Compound & Symmetry & Method & Remark & Total spin moment [μB/formula unit] \\
\hline
TiNi$_4$GeO$_8$ & F-43m & r²SCAN+U & - & 0.00 \\
potassium tetrafluorocuprate(II) (K$_2$CuF$_4$) & Fmmm & DFT-LDA & not the ground state & 0.00 \\
K$_{2}$BaSnTe$_{4}$ & I$\bar{4}$2m & r²SCAN & - & 0.00 \\
FeMoCa$_2$Si$_2$ & P-4m2 & optB88-vdW & another spin order may be lower & 2.17 \\